Calculated properties

r2SCAN gives Ho$_{2}$Fe$_{17}$C$_{3}$ (No. 166) a magnetic moment at the holmium sites with 4f moments omitted of -0.11 μB and a magnetic moment at the carbon sites with 4f moments omitted of -0.13 μB.
r2SCAN gives Pr$_{2}$Fe$_{17}$N$_{3}$ (No. 166) a magnetic moment at the praseodymium sites with 4f moments omitted of -0.13 μB and a magnetic moment at the nitrogen sites with 4f moments omitted of 0.05 μB.